Simulation summary

Bi3SbP4S4 (P1); LAK (remark: doubtful: it includes the strain energy of another functional's geometry); E_mix (ref. SbPS and BiPS, both P1): -26.53 meV per atom